Computed values

compound; space group; system; method; remark; result; experiment
TbErSe2Br2; Pmm2; -; r2SCAN+rVV10; -; CBM effective mass 1.00 m_0; -
MnNbOF5·4H2O (010); P21; -; r2SCAN+rVV10; -; surface energy σ 0.2 J/m²; -
copper antimony disulfide (CuSbS2); P-1; nickel dopant on a copper site (Ni_Cu) (2-fold site), 1 in every 8 substituted; DD-r2SCANH; -; "calculated largest E_g near the Fermi energy 1.088 eV; calculated ε(lowest unoccupied) − ε(highest occupied) 1.088 eV; total spin magnetic moment of the cell 1 μB; highest spin magnetic moment among all atomic sites 0.861 μB"; CuSbS2 (Pnma): optical gap = 1.5 eV (surface oxidised to antimony oxide, optical measurements)
Sc20O19; I4/m; -; DFT (r2SCAN); -; "mean Bader atomic volume of scandium 10.4 Å3; mean Bader atomic volume of oxygen 12.3 Å3"; -
UNiAl; P-62m; -; DFT (r2SCAN); -; bulk modulus B 112 GPa; -
Sn5SSeTe3; Cm; -; DFT (r2SCAN); -; "G_H 18.61 GPa; Young's modulus (Voigt–Reuss–Hill average) 46.41 GPa; Poisson's ratio (Voigt–Reuss–Hill average) 0.247; longitudinal acoustic velocity (polycrystalline average) 3.048 km s⁻¹; speed of sound (shear waves, polycrystal) 1.768 km s⁻¹"; -
Li7Sn3; P21/m; recoil-free γ-ray resonance absorption by tin-119; DFT (r2SCAN); -; average isomer shift relative to CaSnO3 or SnO2 1.93 mm/s; -
TaNiSi4; R-3m; -; DFT (LDA); -; heat of formation -0.3 eV per atom; -
AgGeNbO5; C2/c; valence-band holes; r2SCAN+SOC; The holes are so heavy that they may hop rather than move in bands, which the calculation assumes; "thermoelectric power at room temperature and a carrier density of 1e+18 cm⁻³ 758 μV K⁻¹; thermoelectric power at room temperature and a carrier density of 1e+19 cm⁻³ 560 μV K⁻¹; thermoelectric power at room temperature and a carrier density of 1e+20 cm⁻³ 361 μV K⁻¹; thermoelectric power at room temperature and a carrier density of 1e+21 cm⁻³ 164 μV K⁻¹"; -
LaMn2B6 (101); Immm; -; DFT (r2SCAN); -; surface energy σ 2.2 J/m²; -
Nb4SnSiC2; P-6m2; -; DFT (r2SCAN); -; "lightness (L*) 77; CIELAB a* (+ red, − green) 1; CIELAB b* 5; CIELAB chroma 5"; -
potassium manganese chloride (KMnCl3); Pnma; -; hybrid DFT (HSE06); -; calculated minimum vertical gap between the valence and conduction bands 5.70 eV; -
Sr2BiTaO6; C2/m; -; DFT (r2SCAN); -; "ΔE_hull 46 meV atom⁻¹; cohesion energy 5.84 eV per atom; density 7.43 g/cc; SOC-corrected formation energy -2.702 eV per atom"; -
hexagonal BN; -; substitutional zinc impurity at the boron site, 1/24 substitution; DFT (r2SCAN); -; "total spin magnetic moment of the cell 1 μB; highest spin magnetic moment among all atomic sites 0.158 μB"; -
YPdPtAl; P-6m2; -; DFT (r2SCAN); -; "modulus of the aluminum nuclear quadrupole coupling e²Qq/h 12.0 MHz; Al NQR frequency ν_NQR (highest line) 3.60 MHz"; -
ZrPdSb; Pnma; -; DFT (r2SCAN); -; "density 8.97 g/cc; E_hull (compound itself excluded from the hull) 29 meV atom⁻¹; cohesion energy 4.92 eV per atom; DOS(E_F) 0.41 per eV per atom"; -